Simulation summary

Formula; Space group; Functional; Result
La3Mg3Ir2In; P-62m; r2SCAN; "energy above the convex hull 65 meV/atom; energy of cohesion 4.28 eV per atom; DOS(EF) 0.67 per eV per atom; band-structure Sommerfeld coefficient γ_band 14.31 mJ/(mol K²); density 7.58 g/cc; formation energy with SOC -0.541 eV per atom"
intermetallic Sc2CuAl; Amm2, No. 38; r2SCAN; "energy above the convex hull 74 meV/atom; energy of cohesion 4.20 eV per atom; DOS(EF) 0.72 per eV per atom; band-structure Sommerfeld coefficient γ_band 6.76 mJ/(mol K²); density 3.94 g/cc"